DFT results

| Compound | Symmetry | Functional | Result |
|---|---|---|---|
| hexagonal ScMgGa | P63/mmc, No. 194 | r²SCAN | average Bader volume of Sc 13.7 Å³; average Bader volume of Mg 6.9 Å³; average Bader volume of Ga 38.1 Å³ |
| hexagonal CdO | P63mc, No. 186 | r²SCAN | average Bader volume of Cd 17.7 Å³; average Bader volume of O 14.9 Å³ |
| triclinic HgSe2·2NH3 | P-1, No. 2 | r²SCAN+rVV10 | average Bader volume of Hg 25.1 Å³; average Bader volume of N 17.1 Å³; average Bader volume of H 4.1 Å³; average Bader volume of Se 30.5 Å³ |
| monoclinic Pr2Te4O11 | C2/c, No. 15 | r²SCAN | average Bader volume of Pr 16.4 Å³; average Bader volume of Te 18.4 Å³; average Bader volume of O 14.7 Å³ |
| monoclinic Sr6Ca2Co3Fe5O24 | P2, No. 3 | r²SCAN+U | average Bader volume of Sr 14.9 Å³; average Bader volume of Ca 11.8 Å³; average Bader volume of Co 7.0 Å³; average Bader volume of Fe 6.6 Å³; average Bader volume of O 11.8 Å³ |
| orthorhombic LiAc2NpS5 | Cmc21, No. 36 | r²SCAN | average Bader volume of Li 3.5 Å³; average Bader volume of Ac 24.2 Å³; average Bader volume of Np 21.0 Å³; average Bader volume of S 29.6 Å³ |
| orthorhombic SrCaTi2O6 | Pmc21, No. 26 | r²SCAN | average Bader volume of Sr 15.2 Å³; average Bader volume of Ca 11.6 Å³; average Bader volume of Ti 6.7 Å³; average Bader volume of O 12.6 Å³ |
| cubic AgCu3Ni4O12 | Im-3, No. 204 | r²SCAN+U | average Bader volume of Ag 13.6 Å³; average Bader volume of Cu 8.4 Å³; average Bader volume of Ni 7.2 Å³; average Bader volume of O 9.8 Å³ |